compound & space group & system & method & result \\
\hline
InSbSe2 & R-3m & electrons & HSE06 + spin-orbit coupling & highest power factor over relaxation time (with a coefficient of at least 100 microvolt per K, 600 K) 46 ×10¹⁰ W/(m K² s); highest power factor over relaxation time (with a coefficient of at least 100 microvolt per K, 900 K) 93 ×10¹⁰ W/(m K² s) \\
Ag$_{2}$CdGeO$_{4}$ & I$\bar{4}$, no. 82 & hole-type charge carriers & HSE06 + spin-orbit coupling & highest power factor over relaxation time (300 K) 5.5 ×10¹⁰ W/(m K² s); highest power factor over relaxation time (600 K) 14 ×10¹⁰ W/(m K² s); highest power factor over relaxation time (900 K) 21 ×10¹⁰ W/(m K² s) \\
Ta$_{3}$O$_{6}$N & Cm, no. 8 & mobile electrons & HSE06 + spin-orbit coupling & highest power factor over relaxation time (300 K) 5.1 ×10¹⁰ W/(m K² s); highest power factor over relaxation time (600 K) 10 ×10¹⁰ W/(m K² s); highest power factor over relaxation time (900 K) 14 ×10¹⁰ W/(m K² s) \\
MgCdZn$_{2}$Se$_{4}$ & I$\bar{4}$2m, no. 121 & hole-type charge carriers & HSE06 + spin-orbit coupling & highest power factor over relaxation time (300 K) 7.6 ×10¹⁰ W/(m K² s); highest power factor over relaxation time (600 K) 26 ×10¹⁰ W/(m K² s); highest power factor over relaxation time (900 K) 49 ×10¹⁰ W/(m K² s) \\